First-principles data

r2SCAN+D4 gives TeSO4 (Ima2) an E_f of -1.11 eV atom⁻¹.
r2SCAN predicts that a cobalt disilicide/silicon(110) Schottky junction, with F segregation has a specific interfacial energy of 0.07 J m⁻².
r2SCAN with HSE06 band edges gives a S_P center in Ag₂Cd₃P₁₀ (R3m, no. 160) (site 9b, x/a = 0.18, y/b = 0.82, z/c = 0.24) a zero-phonon line energy E_ZPL for capture of a hole by the defect with charge 0 of 1.21 eV and an average phonon energy for hole capture in charge state 0 of 22 meV.
r2SCAN predicts that Ti₂S (Pnma, no. 62) has a (ρλ)_max (worst transport axis) of 38.9 ×10⁻¹⁶ Ω m².